DFT results

Calculations on AgCuZnSnSe4 (space group I-4, tetragonal) (temperature: 300, mass of: Ag, mass: 63.5) with Boltzmann equation in r²SCAN+rVV10, with Ag's mass set to 63.5 yield a Tr(κph)/3 at room temperature from the phonon Boltzmann equation at the r2SCAN level, with one atomic species assigned a different mass of 2.35 W m⁻¹ K⁻¹, a phonon thermal conductivity κph in the highest-κ direction at room temperature, from the Boltzmann equation with r2SCAN and a modified mass for one element of 2.37 W m⁻¹ K⁻¹, a lattice thermal conductivity along the least conductive direction at room temperature (BTE, r2SCAN, one element's atomic mass modified) of 2.31 W m⁻¹ K⁻¹, a lattice thermal conductivity anisotropy κ_max/κ_min at room temperature with one element's mass changed (BTE, r2SCAN) of 1.02, an orientationally averaged lattice thermal conductivity κl at room temperature with monoisotopic elements and mass substitution on one species (Peierls–Boltzmann equation, r2SCAN) of 2.36 W m⁻¹ K⁻¹ and an average phonon linewidth-to-frequency ratio at room temperature from the r2SCAN Boltzmann transport equation with the mass of one element modified of 4.66 %.

Calculations on Pt2HfO6 (space group P-31m, trigonal) (temperature: 300, mass of: Hf, mass: 48.0) with Boltzmann equation in r²SCAN, with Hf's mass set to 48 yield a Tr(κph)/3 at room temperature from the phonon Boltzmann equation at the r2SCAN level, with one atomic species assigned a different mass of 37.09 W m⁻¹ K⁻¹, a phonon thermal conductivity κph in the highest-κ direction at room temperature, from the Boltzmann equation with r2SCAN and a modified mass for one element of 42.85 W m⁻¹ K⁻¹, a lattice thermal conductivity along the least conductive direction at room temperature (BTE, r2SCAN, one element's atomic mass modified) of 25.56 W m⁻¹ K⁻¹, a lattice thermal conductivity anisotropy κ_max/κ_min at room temperature with one element's mass changed (BTE, r2SCAN) of 1.68, an orientationally averaged lattice thermal conductivity κl at room temperature with monoisotopic elements and mass substitution on one species (Peierls–Boltzmann equation, r2SCAN) of 37.48 W m⁻¹ K⁻¹ and an average phonon linewidth-to-frequency ratio at room temperature from the r2SCAN Boltzmann transport equation with the mass of one element modified of 0.60 %.

With Boltzmann equation in r²SCAN, with Zr's mass set to 27, we obtain for Y2ZrO5 (space group Pnma) (temperature: 300, mass of: Zr, mass: 27.0) a Tr(κph)/3 at room temperature from the phonon Boltzmann equation at the r2SCAN level, with one atomic species assigned a different mass of 5.59 W m⁻¹ K⁻¹, a phonon thermal conductivity κph in the highest-κ direction at room temperature, from the Boltzmann equation with r2SCAN and a modified mass for one element of 7.99 W m⁻¹ K⁻¹, a lattice thermal conductivity along the least conductive direction at room temperature (BTE, r2SCAN, one element's atomic mass modified) of 4.22 W m⁻¹ K⁻¹, a lattice thermal conductivity anisotropy κ_max/κ_min at room temperature with one element's mass changed (BTE, r2SCAN) of 1.90, an orientationally averaged lattice thermal conductivity κl at room temperature with monoisotopic elements and mass substitution on one species (Peierls–Boltzmann equation, r2SCAN) of 5.62 W m⁻¹ K⁻¹ and an average phonon linewidth-to-frequency ratio at room temperature from the r2SCAN Boltzmann transport equation with the mass of one element modified of 2.40 %.

Calculations on calcium diazide (space group Fddd, orthorhombic) (temperature: 300, grain: 50, mass of: Ca, mass: 87.6) with Boltzmann equation in r²SCAN, with Ca's mass set to 87.6 yield a Tr(κph)/3 at room temperature from the phonon Boltzmann equation at the r2SCAN level, with one atomic species assigned a different mass of 2.16 W m⁻¹ K⁻¹, a phonon thermal conductivity κph in the highest-κ direction at room temperature, from the Boltzmann equation with r2SCAN and a modified mass for one element of 2.53 W m⁻¹ K⁻¹, a lattice thermal conductivity along the least conductive direction at room temperature (BTE, r2SCAN, one element's atomic mass modified) of 1.63 W m⁻¹ K⁻¹, a lattice thermal conductivity anisotropy κ_max/κ_min at room temperature with one element's mass changed (BTE, r2SCAN) of 1.55, an orientationally averaged lattice thermal conductivity κl at room temperature with monoisotopic elements and mass substitution on one species (Peierls–Boltzmann equation, r2SCAN) of 2.16 W m⁻¹ K⁻¹ and an average phonon linewidth-to-frequency ratio at room temperature from the r2SCAN Boltzmann transport equation with the mass of one element modified of 5.20 %.